First-principles data

| Crystal | Symmetry | Theory | Density of states within about 0.4 eV of the Fermi level [states/eV per atom] |
|---|---|---|---|
| Mg2AgAu | P4/mmm, no. 123 | TPSS | 0.292 |